Cu₂RhBr₆ (C2/m, No. 12) by r²SCAN+U+rVV10 -> plasma energy ħω_p 1.24 eV, √⟨v_F²⟩ 1.59 ×10⁵ m/s, ρλ 57.6 ×10⁻¹⁶ Ω m², ħω_p,min 0.35 eV, largest principal plasma frequency 1.99 eV, ρ × λ (best axis) 23.7 ×10⁻¹⁶ Ω m²
Y₆BSe₅ (C2/m, No. 12) by r2SCAN -> plasma energy ħω_p 3.92 eV, √⟨v_F²⟩ 6.05 ×10⁵ m/s, ρλ 20.2 ×10⁻¹⁶ Ω m², ħω_p,min 3.81 eV, largest principal plasma frequency 4.05 eV, ρ × λ (best axis) 18.2 ×10⁻¹⁶ Ω m²
Sr3Ni2Ga3 (Cmcm) by r2SCAN -> plasma energy ħω_p 2.98 eV, √⟨v_F²⟩ 4.04 ×10⁵ m/s, ρλ 23.7 ×10⁻¹⁶ Ω m², ħω_p,min 1.56 eV, largest principal plasma frequency 4.45 eV, ρ × λ (best axis) 10.7 ×10⁻¹⁶ Ω m²
Sc₃AlN (Cmmm, No. 65) by r2SCAN -> plasma energy ħω_p 2.22 eV, √⟨v_F²⟩ 2.51 ×10⁵ m/s, ρλ 26.2 ×10⁻¹⁶ Ω m², ħω_p,min 1.54 eV, largest principal plasma frequency 2.71 eV, ρ × λ (best axis) 17.2 ×10⁻¹⁶ Ω m²
Mg5HfRh6 (Cmmm) by r2SCAN -> plasma energy ħω_p 5.22 eV, √⟨v_F²⟩ 6.41 ×10⁵ m/s, ρλ 12.0 ×10⁻¹⁶ Ω m², ħω_p,min 4.95 eV, largest principal plasma frequency 5.55 eV, ρ × λ (best axis) 11.0 ×10⁻¹⁶ Ω m²
LaFeBC (P4/nmm, No. 129) by r2SCAN -> plasma energy ħω_p 2.38 eV, √⟨v_F²⟩ 3.18 ×10⁵ m/s, ρλ 28.2 ×10⁻¹⁶ Ω m², ħω_p,min 1.34 eV, largest principal plasma frequency 2.76 eV, ρ × λ (best axis) 21.0 ×10⁻¹⁶ Ω m²
LaTi2Zn9 (R-3m) by r2SCAN -> plasma energy ħω_p 2.72 eV, √⟨v_F²⟩ 3.50 ×10⁵ m/s, ρλ 25.5 ×10⁻¹⁶ Ω m², ħω_p,min 2.04 eV, largest principal plasma frequency 3.00 eV, ρ × λ (best axis) 21.1 ×10⁻¹⁶ Ω m²
WRu₃ (I4/mmm, No. 139) by r2SCAN -> plasma energy ħω_p 6.85 eV, √⟨v_F²⟩ 5.57 ×10⁵ m/s, ρλ 6.34 ×10⁻¹⁶ Ω m², ħω_p,min 6.74 eV, largest principal plasma frequency 7.07 eV, ρ × λ (best axis) 6.32 ×10⁻¹⁶ Ω m²
CaLa₂InO (P4/mmm, No. 123) by r²SCAN+rVV10 -> plasma energy ħω_p 2.96 eV, √⟨v_F²⟩ 4.18 ×10⁵ m/s, ρλ 25.1 ×10⁻¹⁶ Ω m², ħω_p,min 2.41 eV, largest principal plasma frequency 3.19 eV, ρ × λ (best axis) 22.1 ×10⁻¹⁶ Ω m²
SrNiZn (P6̄m2, No. 187) by r2SCAN -> plasma energy ħω_p 4.77 eV, √⟨v_F²⟩ 6.43 ×10⁵ m/s, ρλ 14.5 ×10⁻¹⁶ Ω m², ħω_p,min 3.69 eV, largest principal plasma frequency 5.23 eV, ρ × λ (best axis) 12.4 ×10⁻¹⁶ Ω m²
BaPdIn (C2/m, No. 12) by r2SCAN -> plasma energy ħω_p 3.39 eV, √⟨v_F²⟩ 4.83 ×10⁵ m/s, ρλ 22.5 ×10⁻¹⁶ Ω m², ħω_p,min 1.94 eV, largest principal plasma frequency 4.62 eV, ρ × λ (best axis) 13.1 ×10⁻¹⁶ Ω m²
LaNiGe (I41md) by r2SCAN -> plasma energy ħω_p 2.75 eV, √⟨v_F²⟩ 2.86 ×10⁵ m/s, ρλ 21.3 ×10⁻¹⁶ Ω m², ħω_p,min 2.31 eV, largest principal plasma frequency 2.95 eV, ρ × λ (best axis) 18.2 ×10⁻¹⁶ Ω m²
Pd₆B (C2/c, No. 15) by r2SCAN -> plasma energy ħω_p 5.18 eV, √⟨v_F²⟩ 5.08 ×10⁵ m/s, ρλ 11.7 ×10⁻¹⁶ Ω m², ħω_p,min 4.96 eV, largest principal plasma frequency 5.32 eV, ρ × λ (best axis) 11.2 ×10⁻¹⁶ Ω m²
BaLa₂Ga₆ (P6/mmm, No. 191) by r2SCAN -> plasma energy ħω_p 2.85 eV, √⟨v_F²⟩ 3.68 ×10⁵ m/s, ρλ 24.5 ×10⁻¹⁶ Ω m², ħω_p,min 2.63 eV, largest principal plasma frequency 2.95 eV, ρ × λ (best axis) 23.9 ×10⁻¹⁶ Ω m²
NbW6Mo3 (P21/m) by r2SCAN -> plasma energy ħω_p 6.71 eV, √⟨v_F²⟩ 8.34 ×10⁵ m/s, ρλ 9.56 ×10⁻¹⁶ Ω m², ħω_p,min 6.56 eV, largest principal plasma frequency 6.84 eV, ρ × λ (best axis) 9.41 ×10⁻¹⁶ Ω m²
Hf₂Ta₂C₃ (C2/m, No. 12) by r2SCAN -> plasma energy ħω_p 3.57 eV, √⟨v_F²⟩ 4.80 ×10⁵ m/s, ρλ 20.3 ×10⁻¹⁶ Ω m², ħω_p,min 2.76 eV, largest principal plasma frequency 4.11 eV, ρ × λ (best axis) 14.9 ×10⁻¹⁶ Ω m²
Ca₂Ag₂In (P4/mbm, No. 127) by r2SCAN -> plasma energy ħω_p 4.56 eV, √⟨v_F²⟩ 6.11 ×10⁵ m/s, ρλ 15.9 ×10⁻¹⁶ Ω m², ħω_p,min 4.21 eV, largest principal plasma frequency 5.20 eV, ρ × λ (best axis) 13.4 ×10⁻¹⁶ Ω m²
Y5ZrIr6 (Immm) by r2SCAN -> plasma energy ħω_p 4.56 eV, √⟨v_F²⟩ 6.44 ×10⁵ m/s, ρλ 16.7 ×10⁻¹⁶ Ω m², ħω_p,min 3.55 eV, largest principal plasma frequency 6.05 eV, ρ × λ (best axis) 10.5 ×10⁻¹⁶ Ω m²
Fe₂Ni₃Pt₃ (Pmmm, No. 47) by r2SCAN -> plasma energy ħω_p 5.48 eV, √⟨v_F²⟩ 5.18 ×10⁵ m/s, ρλ 11.4 ×10⁻¹⁶ Ω m², ħω_p,min 5.37 eV, largest principal plasma frequency 5.66 eV, ρ × λ (best axis) 10.7 ×10⁻¹⁶ Ω m²
Nb8Ni2PdSb4 (I-42m) by r2SCAN -> plasma energy ħω_p 2.31 eV, √⟨v_F²⟩ 2.34 ×10⁵ m/s, ρλ 23.0 ×10⁻¹⁶ Ω m², ħω_p,min 1.83 eV, largest principal plasma frequency 3.07 eV, ρ × λ (best axis) 13.8 ×10⁻¹⁶ Ω m²
Pd2SbO6 (P42/mnm) by r2SCAN -> plasma energy ħω_p 2.21 eV, √⟨v_F²⟩ 3.23 ×10⁵ m/s, ρλ 33.6 ×10⁻¹⁶ Ω m², ħω_p,min 1.74 eV, largest principal plasma frequency 2.41 eV, ρ × λ (best axis) 28.6 ×10⁻¹⁶ Ω m²
KAgF₅ (C2/m, No. 12) by r2SCAN -> plasma energy ħω_p 2.83 eV, √⟨v_F²⟩ 7.82 ×10⁵ m/s, ρλ 47.9 ×10⁻¹⁶ Ω m², ħω_p,min 0.07 eV, largest principal plasma frequency 4.89 eV, ρ × λ (best axis) 16.0 ×10⁻¹⁶ Ω m²
Ca3Y5Se8 (R-3m) by r2SCAN -> plasma energy ħω_p 4.13 eV, √⟨v_F²⟩ 6.50 ×10⁵ m/s, ρλ 19.9 ×10⁻¹⁶ Ω m², ħω_p,min 3.83 eV, largest principal plasma frequency 4.28 eV, ρ × λ (best axis) 18.7 ×10⁻¹⁶ Ω m²
RhPd₂PtGa₂ (Pmc2₁, No. 26) by r2SCAN -> plasma energy ħω_p 3.47 eV, √⟨v_F²⟩ 4.33 ×10⁵ m/s, ρλ 19.3 ×10⁻¹⁶ Ω m², ħω_p,min 2.72 eV, largest principal plasma frequency 4.46 eV, ρ × λ (best axis) 12.7 ×10⁻¹⁶ Ω m²